DFT results

tetragonal Ir$_{4}$Mn (I4/m) | DFT (PBEsol) | conventional cell volume: 135.6 Å³ | number of formula units Z: 2 | volume per atom: 13.56 Å³
hexagonal CrAs$_{2}$ (P$\bar{6}$m2) | DFT (r2SCAN) | volume of the unit cell (Z = 1): 51.41 Å³